Calculated properties

crystal	symmetry	case	functional	result
TiV2CN2	P-3m1, no. 164	in the unit cell of TiNb2CN2	PBEsol	density of states within about 0.2 eV of the Fermi level 0.765 states/eV per atom; Drude plasma energy (mean over directions) 4.986 eV; Drude plasma energy (in the basal plane) 5.153 eV; Drude plasma energy (along c) 4.636 eV; resistivity times mean free path, ρλ (mean over directions) 7.281 10⁻¹⁶ Ω m²; resistivity times mean free path, ρλ (in the basal plane) 6.964 10⁻¹⁶ Ω m²
ZrNiGa	P-62m, no. 189	(10-10) slab, film thickness 5.9 Å	HSE06	density of states within about 0.2 eV of the Fermi level 0.658 states/eV per atom
MgTiAg4	Cmmm, no. 65	-	MS-PBEl	density of states within about 0.2 eV of the Fermi level 0.426 states/eV per atom
Hf3MoC4	Cmmm, no. 65	-	r²SCAN+rVV10	density of states within about 0.2 eV of the Fermi level 0.358 states/eV per atom
Al3C	R-3m, no. 166	-	HSE06	density of states within about 0.2 eV of the Fermi level 0.214 states/eV per atom; mean Fermi velocity 9.656 10⁵ m/s
Ca4PdIn	C2/c, no. 15	(100) slab, film thickness 8.5 Å	HSE06	density of states within about 0.2 eV of the Fermi level 0.601 states/eV per atom
YNiPb	P63/mmc, no. 194	-	LDA	density of states within about 0.2 eV of the Fermi level 0.583 states/eV per atom
Hf3RhPd2Al3	P-62m	(10-10) surface, 18.6 Å film	r²SCAN+D3(BJ)-ATM	density of states within about 0.2 eV of the Fermi level 0.582 states/eV per atom